Calculated properties

chalcopyrite cadmium germanium diarsenide was studied in r2SCAN+rVV10, where its mean linear expansion coefficient α at 100 K equals 2.8 ×10⁻⁶ K⁻¹, its mean linear expansion coefficient α at 200 K equals 5.4 ×10⁻⁶ K⁻¹, its mean linear expansion coefficient α at 300 K equals 6.1 ×10⁻⁶ K⁻¹, its mean linear expansion coefficient α at 400 K equals 6.4 ×10⁻⁶ K⁻¹, its mean linear expansion coefficient α at 500 K equals 6.5 ×10⁻⁶ K⁻¹ and its mean linear expansion coefficient α at 700 K equals 6.7 ×10⁻⁶ K⁻¹.